First-principles data

We ran DFT (r2SCAN) on Dy3BeCrS7 (P63) and found that its conventional cell volume (Z = 2) is 475.4 Å³.
When Ge2 Ir1 La2 (Cmcm, No. 63) is calculated with r²SCAN+rVV10, the conventional cell volume is 471.8 Å³, the number of formula units Z is 4 and the volume per atom is 23.59 Å³.
When Br2 F2 Ta1 (Cmmm, No. 65) is calculated with r²SCAN+rVV10, the conventional cell volume is 211.7 Å³ and the number of formula units Z is 2.
When Cs2 Cu1 Sb1 (Cmcm, No. 63) is calculated with hybrid DFT (HSE06), the conventional cell volume (16 atoms) is 660.0 Å³.
We ran r²SCAN+rVV10 on Li1 Te2 Ti1 (R3m, No. 160) and found that its conventional cell volume (hexagonal axes, 12 atoms) is 279.5 Å³.
We ran DFT-LDA on Ag2 I3 O11 V1 (Pbca, No. 61) and found that its conventional cell volume is 1761 Å³ and its number of formula units Z is 8.
We ran DFT (r2SCAN) on Ba1 Mo1 O3 (R-3m, No. 166) and found that its conventional cell volume (hexagonal axes, Z = 15) is 1030 Å³ and its volume per atom is 13.74 Å³.
We ran HSE06+D3 on As1 B32 N31 (Imm2, No. 44) and found that its conventional cell volume (128 atoms) is 1160 Å³.